TlSbF6 (thallium hexafluoroantimonate) (R-3m), n-type carriers | r2SCAN + spin-orbit coupling | Seebeck coefficient at 300 K (doping 1e+18 per cm³) -580 μV/K | Seebeck coefficient at 300 K (doping 1e+19 per cm³) -383 μV/K | Seebeck coefficient at 300 K (doping 1e+20 per cm³) -195 μV/K | Seebeck coefficient at 300 K (doping 1e+21 per cm³) -61 μV/K